LaSr3Si8 (P-4m2) was studied in DFT-r2SCAN, where its states at the Fermi level per eV per atom of its element (Sr 4d) equals 0.16, its states at the Fermi level per eV per atom of its element (La 5d) equals 0.25, its states at the Fermi level per eV per atom of its element (La 4f) equals 0.12 and its states at the Fermi level per eV per atom of its element (Si 3p) equals 0.21.
Within DFT-r2SCAN, Sr2Co5B4 (Fmmm) is found to have a states at the Fermi level per eV per atom of its element (Sr 4d) of 0.19, a states at the Fermi level per eV per atom of its element (Co 3d) of 0.61 and a states at the Fermi level per eV per atom of its element (B 2p) of 0.28.
AlZn4Cu5 (P4/mmm) was studied in DFT-r2SCAN, where its states at the Fermi level per eV per atom of its element (Cu 3d) equals 0.062, its states at the Fermi level per eV per atom of its element (Zn 3d) equals 0.006 and its states at the Fermi level per eV per atom of its element (Al 3p) equals 0.23.
Within DFT-r2SCAN, Al3PtSc3Si2 (P-62m) is found to have a states at the Fermi level per eV per atom of its element (Sc 3d) of 0.70, a states at the Fermi level per eV per atom of its element (Pt 5d) of 0.25, a states at the Fermi level per eV per atom of its element (Al 3p) of 0.23 and a states at the Fermi level per eV per atom of its element (Si 3p) of 0.13.
Within DFT-r2SCAN, Ag2PtCa4 (R-3m) is found to have a states at the Fermi level per eV per atom of its element (Ca 3d) of 0.54, a states at the Fermi level per eV per atom of its element (Pt 5d) of 0.074 and a states at the Fermi level per eV per atom of its element (Ag 4d) of 0.019.
Al3Ni6Mg (P21/m) was studied in DFT-r2SCAN, where its states at the Fermi level per eV per atom of its element (Ni 3d) equals 0.61 and its states at the Fermi level per eV per atom of its element (Al 3p) equals 0.28.
Within DFT-r2SCAN, TiNi6Al (P4/mmm) is found to have a states at the Fermi level per eV per atom of its element (Ti 3d) of 0.16, a states at the Fermi level per eV per atom of its element (Ni 3d) of 0.67 and a states at the Fermi level per eV per atom of its element (Al 3p) of 0.081.
Sn2AgBa8 (C2/m) was studied in DFT-r2SCAN, where its states at the Fermi level per eV per atom of its element (Ba 5d) equals 0.37, its states at the Fermi level per eV per atom of its element (Ag 4d) equals 0.021, its states at the Fermi level per eV per atom of its element (Sn 5s) equals 0.010 and its states at the Fermi level per eV per atom of its element (Sn 5p) equals 0.14.
Sr2PtAu (P21/m) was studied in DFT-r2SCAN, where its states at the Fermi level per eV per atom of its element (Sr 4d) equals 0.37, its states at the Fermi level per eV per atom of its element (Pt 5d) equals 0.11 and its states at the Fermi level per eV per atom of its element (Au 5d) equals 0.031.
RhTi3C (Imma) was studied in DFT-r2SCAN, where its states at the Fermi level per eV per atom of its element (Ti 3d) equals 0.80, its states at the Fermi level per eV per atom of its element (Rh 4d) equals 0.31 and its states at the Fermi level per eV per atom of its element (C 2p) equals 0.063.
Ni5Co4 (I4/mmm) was studied in DFT-r2SCAN, where its states at the Fermi level per eV per atom of its element (Co 3d) equals 0.99 and its states at the Fermi level per eV per atom of its element (Ni 3d) equals 0.72.
Within DFT-r2SCAN, RhAg2Au8 (C2/m) is found to have a states at the Fermi level per eV per atom of its element (Rh 4d) of 1.30, a states at the Fermi level per eV per atom of its element (Ag 4d) of 0.065 and a states at the Fermi level per eV per atom of its element (Au 5d) of 0.089.
BiAuZr6 (Pm-3) was studied in DFT-r2SCAN, where its states at the Fermi level per eV per atom of its element (Zr 4d) equals 0.66, its states at the Fermi level per eV per atom of its element (Au 5d) equals 0.062, its states at the Fermi level per eV per atom of its element (Bi 6s) equals 0.027 and its states at the Fermi level per eV per atom of its element (Bi 6p) equals 0.21.
Within DFT-r2SCAN, Ba2Au3GaSn4 (P-4m2) is found to have a states at the Fermi level per eV per atom of its element (Ba 5d) of 0.38, a states at the Fermi level per eV per atom of its element (Au 5d) of 0.11, a states at the Fermi level per eV per atom of its element (Ga 4s) of 0.099, a states at the Fermi level per eV per atom of its element (Ga 4p) of 0.22, a states at the Fermi level per eV per atom of its element (Sn 5s) of 0.051 and a states at the Fermi level per eV per atom of its element (Sn 5p) of 0.49.
ScPd2Ga (P63/mmc) was studied in DFT-r2SCAN, where its states at the Fermi level per eV per atom of its element (Sc 3d) equals 0.87, its states at the Fermi level per eV per atom of its element (Pd 4d) equals 0.18, its states at the Fermi level per eV per atom of its element (Ga 4s) equals 0.042 and its states at the Fermi level per eV per atom of its element (Ga 4p) equals 0.89.
Within DFT-r2SCAN, Rh5TiSc2B2 (P4/mbm) is found to have a states at the Fermi level per eV per atom of its element (Sc 3d) of 0.12, a states at the Fermi level per eV per atom of its element (Ti 3d) of 0.29, a states at the Fermi level per eV per atom of its element (Rh 4d) of 0.23 and a states at the Fermi level per eV per atom of its element (B 2p) of 0.10.
Within DFT-r2SCAN, Zn2La8Ge (C2/m) is found to have a states at the Fermi level per eV per atom of its element (La 5d) of 1.01, a states at the Fermi level per eV per atom of its element (La 4f) of 0.12, a states at the Fermi level per eV per atom of its element (Zn 3d) of 0.017, a states at the Fermi level per eV per atom of its element (Ge 4s) of 0.034 and a states at the Fermi level per eV per atom of its element (Ge 4p) of 0.27.
Within DFT-r2SCAN, AuCuPd2 (R-3m) is found to have a states at the Fermi level per eV per atom of its element (Pd 4d) of 0.73, a states at the Fermi level per eV per atom of its element (Cu 3d) of 0.16 and a states at the Fermi level per eV per atom of its element (Au 5d) of 0.067.
InNiSr (Pnma) was studied in DFT-r2SCAN, where its states at the Fermi level per eV per atom of its element (Sr 4d) equals 0.40, its states at the Fermi level per eV per atom of its element (Ni 3d) equals 0.63, its states at the Fermi level per eV per atom of its element (In 5s) equals 0.044 and its states at the Fermi level per eV per atom of its element (In 5p) equals 0.61.
Fe5Co6Si (Immm) was studied in DFT-r2SCAN, where its states at the Fermi level per eV per atom of its element (Fe 3d) equals 0.31, its states at the Fermi level per eV per atom of its element (Co 3d) equals 0.14 and its states at the Fermi level per eV per atom of its element (Si 3p) equals 0.23.
Within DFT-r2SCAN, Rh2RuZr3 (P4/mmm) is found to have a states at the Fermi level per eV per atom of its element (Zr 4d) of 0.69, a states at the Fermi level per eV per atom of its element (Ru 4d) of 0.51 and a states at the Fermi level per eV per atom of its element (Rh 4d) of 0.74.
Within DFT-r2SCAN, SnAu2Ag5 (Pbam) is found to have a states at the Fermi level per eV per atom of its element (Ag 4d) of 0.046, a states at the Fermi level per eV per atom of its element (Au 5d) of 0.077, a states at the Fermi level per eV per atom of its element (Sn 5s) of 0.085 and a states at the Fermi level per eV per atom of its element (Sn 5p) of 0.59.
Within DFT-r2SCAN, Ga4Sc3 (Immm) is found to have a states at the Fermi level per eV per atom of its element (Sc 3d) of 0.79, a states at the Fermi level per eV per atom of its element (Ga 4s) of 0.015 and a states at the Fermi level per eV per atom of its element (Ga 4p) of 0.20.
Within DFT-r2SCAN, Au5Cs8I (I-4) is found to have a states at the Fermi level per eV per atom of its element (Au 5d) of 0.009 and a states at the Fermi level per eV per atom of its element (I 5p) of 0.12.